Computed values

Formula & Symmetry & System & Functional & Result \\
\hline
FeCo$_{3}$PtNi$_{3}$ & R-3m, No. 166 & Mn replacing Fe (MnFe), sublattice concentration 1/4 & r²SCAN & DOS near E$_{F}$ (about ±0.4 eV) 0.838 states/eV per atom; spin polarisation near the Fermi level -68.29 %; cell spin magnetic moment 45.32 μB; maximum site-projected spin moment 3.699 μB \\
Sr$_{2}$Au$_{2}$Al & Fdd2, No. 43 & neutral O interstitial (O$_{i}$), 30-atom simulation cell & r2SCAN+rVV10 & DOS near E$_{F}$ (about ±0.4 eV) 0.482 states/eV per atom \\
Co$_{3}$InN & Pm-3m, No. 221 & - & PBEsol & DOS near E$_{F}$ (about ±0.4 eV) 0.787 states/eV per atom; spin polarisation near the Fermi level -36.13 %; maximum site-projected spin moment 0.852 μB \\
AgCu2 & Cm & neutral Cu-on-Ag antisite (site 1 of 3), 36-atom cell & r2SCAN+D3(BJ) & DOS near E$_{F}$ (about ±0.4 eV) 0.282 states/eV per atom \\